Calculated properties

Task: estimate the r2SCAN + spin-orbit coupling result for negative charge carriers (e⁻) in ReCsF8 (P4/nmm, #129) (remark: The electrons are so heavy that they may hop rather than move in bands, which the calculation assumes).
Answer: S (600 K, doping 1e+18 cm⁻³) -810 μV K⁻¹, S (600 K, doping 1e+19 cm⁻³) -611 μV K⁻¹, S (600 K, doping 1e+20 cm⁻³) -412 μV K⁻¹ and S (600 K, doping 1e+21 cm⁻³) -207 μV K⁻¹

Q: What does r2SCAN+rVV10 with HSE06 band edges give for the AlN(11-20) [P63mc]/ScAl3N4(010) [Cm] [wurtzite (11-20)] heterojunction?
A: The valence band offset (AlN relative to ScAl3N4) is -0.11 eV and the conduction band offset (AlN relative to ScAl3N4) is 0.50 eV.

Task: estimate the r²SCAN result for Ga2GeSe (I-42d) (at 600 K).
Answer: cubic anharmonic force as a percentage of the harmonic force at classical thermal displacements 26, four-phonon scattering as a percentage of all scattering of heat-carrying phonons 17 and percentage contribution of tunneling to thermal conductivity 5

Q: What does HSE06 give for Fr2TeO2F4 (C2/m)?
A: The calculated smallest direct band-gap energy E_g,dir is 4.93 eV, the calculated SOC-corrected band gap is 4.89 eV and the calculated SOC-corrected minimum direct gap is 4.89 eV.

Q: What does HSE06 give for ordered Sb2Se2.25S0.75 (P-1, #2)?
A: The σ/τ at zero doping and T = 900 K is 0.0014 ×10¹⁸ per Ω m s.

Q: What does HSE12 give for the (11-20) surface of Ti2CeO6 (P-31m, #162) (slab thickness = 7.6 Å)?
A: The surface ionization energy is 8.09 eV.

Q: What does r2SCAN with HSE06 band edges give for a substitutional europium impurity at the calcium site in CaS2C2N2 (C2/c, #15) (reservoirs: phases into which the host would decompose)?
A: The formation energy E_f of the defect with charge +1 for a Fermi level at the top of the valence band is -1.10 eV and the formation energy E_f of the defect with charge 0 for a Fermi level at the top of the valence band is 0.03 eV.

Task: estimate the r²SCAN result for SnNi4Sr2As3 (P-4m2, #115).
Answer: average volume per atom 17.9 Å^3/atom